When Hf2SiSe2 [R-3m, No. 166] is calculated with r2SCAN+rVV10, the K0 is 49 GPa.
We ran rev-vdW-DF2 on SiP [R-3m, No. 166] and found that its K0 is 43 GPa.
When V10Si6P [P-31m, No. 162] is calculated with r²SCAN, the K0 is 199 GPa.
When CaCdAs [C2/m, No. 12] is calculated with HSE, the K0 is 48 GPa.
When BaInF5 [P21/c, No. 14] is calculated with r²SCAN, the K0 is 47 GPa.
We ran PET-OMat-S (machine-learned potential) on Ti2PdSb3 [P-4m2, No. 115] and found that its K0 is 96 GPa.
We ran MACE-MPA-0 (machine-learned potential) on LaLuSe3 [Pnma, No. 62] and found that its K0 is 55 GPa.
We ran r²SCAN on Cr3GaN [P-4m2, No. 115] and found that its K0 is 128 GPa.
We ran r²SCAN on SrCu2In5 [Immm, No. 71] and found that its K0 is 58 GPa.
When TiTe3 [P21/m] is calculated with r2SCAN+rVV10, the K0 is 35 GPa.
When Li3AsO4 [Pmn21, No. 31] is calculated with r²SCAN, the K0 is 71 GPa.
When HfSc2Zn3 [P4/mmm, No. 123] is calculated with r²SCAN, the K0 is 95 GPa.
When Ca2Ag3Zn [Cm, No. 8] is calculated with r²SCAN, the K0 is 55 GPa.
We ran r²SCAN on Zr2ZnIn3 [Cmmm] and found that its K0 is 95 GPa.
We ran r²SCAN on BaGdZn3GaO7 [P63mc, No. 186] and found that its K0 is 127 GPa.
When fergusonite LaNbO4 [C2/c] is calculated with r²SCAN, the K0 is 103 GPa. In experiments on it, the bulk modulus is 111 GPa.